Formula & Symmetry & Theory & Result \\
\hline
IrNi2Cu & P4/mmm & PET-OMat-S (machine-learned potential) & cell volume (Z = 1) 48.23 Å³ \\
monoclinic Sn$_{2}$GeSe$_{2}$S & Cm, monoclinic & HSE03 & cell volume (Z = 4) 621.6 Å³ \\
monoclinic PdSeO$_{3}$ & C2/m, monoclinic & r2SCAN+rVV10 & cell volume 290.6 Å³; number of formula units Z 4 \\
zinc-blende AlSb & - & DFT (PBE) & cell volume (Z = 4) 242.1 Å³ \\